With r²SCAN, we obtain for the strontium copper thorium sulfide SrCu2ThS4 (space group P2/m, #10) a magnetic moment of 0.00 μB per atom. Calculations on the aluminum molybdenum nitride Al2Mo3N6 (space group P6322, #182) with r²SCAN yield a magnetic moment of 0.00 μB per atom.